First-principles data

With r2SCAN, we obtain for ordered In1.75Ga0.25O3 (space group C2/c) a BTE-calculated LTC along the a axis at 300 K using r2SCAN of 8.75 W/m·K, a BTE-calculated b-direction phonon thermal conductivity κph at 300 K in r2SCAN of 9.05 W/m·K, a κph ∥ c (300 K, BTE, r2SCAN) of 9.07 W/m·K, a phonon MFP at 50% of cumulative κL at 300 K from the Boltzmann transport equation with r2SCAN of 95.3 nm, an isotopically pure average lattice thermal conductivity at 300 K (r2SCAN, BTE) of 9.15 W/m·K and a four-phonon (4ph) share of scattering among the phonons responsible for heat transport at 300 K from the Peierls–Boltzmann equation in r2SCAN of 2.8 %.
With r2SCAN, we obtain for Mg5CdO6 (space group C2/m) a BTE-calculated LTC along the a axis at 300 K using r2SCAN of 9.46 W/m·K, a BTE-calculated b-direction phonon thermal conductivity κph at 300 K in r2SCAN of 8.16 W/m·K, a κph ∥ c (300 K, BTE, r2SCAN) of 10.00 W/m·K, a phonon MFP at 50% of cumulative κL at 300 K from the Boltzmann transport equation with r2SCAN of 42.8 nm, an isotopically pure average lattice thermal conductivity at 300 K (r2SCAN, BTE) of 9.38 W/m·K and a four-phonon (4ph) share of scattering among the phonons responsible for heat transport at 300 K from the Peierls–Boltzmann equation in r2SCAN of 6.9 %.